Simulation summary

TmPaSe4 (C2/m); r²SCAN+rVV10 (remark: 4f levels left out); energy above hull (E_hull): 22 meV per atom; theoretical density: 6.71 g cm⁻³
Ba7Sr5Mo4N16 (P2_1); DFT-r2SCAN; energy above hull (E_hull): 0.0 meV per atom; atomization energy per atom: 4.95 eV/atom; theoretical density: 5.22 g cm⁻³